Computed values

Formula	Space group	Functional	Result
ZrTiHfS6	Cm	optB88-vdW	unit cell volume (Z = 2) 381.8 Å³; volume per atom 21.21 Å³
NdCo2Ru2B4	P-4	r2SCAN+rVV10	unit cell volume (18 atoms) 206.3 Å³; volume per atom 11.46 Å³
Zn5Se4S	I-4	DFT-r2SCAN	unit cell volume 441.2 Å³; number of formula units Z 2
NbOs2	Fd-3m	DFT-PBE	unit cell volume (Z = 8) 388.0 Å³; volume per atom 16.17 Å³
CaNiGeH	P4/nmm	DFT-PBEsol	unit cell volume (Z = 2) 117.8 Å³
rock-salt TiC	Fm-3m	GFN1-xTB (tight binding)	unit cell volume (8 atoms) 78.40 Å³
CeBC	C2/m	r2SCAN+rVV10	unit cell volume (Z = 4) 170.3 Å³
CeThN2Te	P4/nmm	DFT-r2SCAN	unit cell volume (10 atoms) 213.4 Å³
Ta3Sb2	R-3m	DFT-PBEsol	unit cell volume (hexagonal axes) 622.2 Å³; number of atoms in the cell 30
InGa3Te4	P3m1	PBE+D3(BJ)	unit cell volume (8 atoms) 249.8 Å³
NaBSiS4	I-4	DFT-r2SCAN	unit cell volume (14 atoms) 281.4 Å³
ScBr3	Pm-3m	DFT-PBE	unit cell volume (4 atoms) 149.1 Å³